Crystal & Space group & Functional & Result \\
\hline
cubic diamond (C) & - & rev-vdW-DF2 & conventional cell volume 45.75 Å³; number of atoms in the cell 8 \\
Co2NiSi2 & P4/mbm & r2SCAN & volume of the conventional unit cell (Z = 2) 107.8 Å³ \\
Pb4SiGe3 & P3m1 & optB88-vdW & unit cell volume 267.1 Å³; number of atoms in the cell 8 \\
tetragonal MgBaSbF & P4/nmm, no. 129 & r2SCAN & unit-cell volume (8 atoms) 208.7 Å³; volume per atom 26.09 Å³ \\
hexagonal molybdenum vanadium sulfide MoVS4 & P-6m2, no. 187 & rev-vdW-DF2 & volume of the conventional unit cell 104.7 Å³; number of formula units Z 1 \\
CsCl-type CsI & Pm-3m, no. 221 & PBE0 & cell volume V 100.0 Å³; number of atoms in the cell 2 \\
Ga7C & P2/m & r2SCAN & volume of the conventional unit cell 1213 Å³; number of atoms in the cell 64; volume per atom 18.95 Å³ \\
rhombohedral MgSiN2 & R-3m, no. 166 & HSE06 & cell volume V (hexagonal axes, 12 atoms) 157.9 Å³ \\
YTiNb2Ge2 & P4mm & PBEsol & unit-cell volume (6 atoms) 111.9 Å³; volume per atom 18.66 Å³ \\
zinc-blende ZnS & - & PBEsol & unit cell volume (8 atoms) 153.5 Å³ \\
cubic palladium copper antimonide PdCu4Sb & F-43m, no. 216 & r2SCAN-L & unit-cell volume (24 atoms) 339.8 Å³ \\
NbSe2I2 & C2/m & HSE06+D3 & cell volume V 610.1 Å³; number of atoms in the cell 20 \\
orthorhombic CdSnSSe & Pmmn, no. 59 & r2SCAN & cell volume V (Z = 2) 191.2 Å³ \\
cubic HfPo & F-43m, no. 216 & PBEsol & volume of the conventional unit cell 283.4 Å³; number of formula units Z 4 \\
Al2Te5 & I4/m & r2SCAN & cell volume V 465.2 Å³; number of formula units Z 2 \\
monoclinic Ag2Sb2MnS6 & C2/m, no. 12 & MACE-MPA-0 (machine-learned potential) & volume of the conventional unit cell (Z = 2) 479.8 Å³ \\